Task: estimate the DFT (r2SCAN) result for Hf$_2$Ti$_3$N$_4$ [P$\bar{3}$m1].
Answer: absorptive part of the interband relative permittivity at 0.5 eV 109, absorptive part of the interband relative permittivity at 0.75 eV 54, absorptive part of the interband relative permittivity at 1 eV 30, absorptive part of the interband relative permittivity at 1.25 eV 19, absorptive part of the interband relative permittivity at 1.5 eV 15 and absorptive part of the interband relative permittivity at 2 eV 11

Task: estimate the DFT (r2SCAN) result for Sr$_3$CaSn$_4$O$_{12}$ [Pm] (at a temperature of 300 K).
Answer: median mean free path of heat-carrying phonons 41 nm, median group speed of heat-conducting phonon modes 3.4 km/s and κ-weighted median phonon relaxation time 11 ps

Q: What does DFT (r2SCAN) give for Gd$_8$Rh$_5$C$_{12}$ [C2/m]?
A: The Gd 5d partial density of states at the Fermi level per eV per Gd atom is 0.28, the Gd 4f partial density of states at the Fermi level per eV per Gd atom is 0.028, the Rh 4d partial density of states at the Fermi level per eV per Rh atom is 0.24 and the C 2p partial density of states at the Fermi level per eV per C atom is 0.12.

Q: What does PET-OMAD-S (machine-learned potential) give for BaCaMg$_4$Bi$_4$ [Cmmm]?
A: The volume per atom is 30.3 Å3/atom.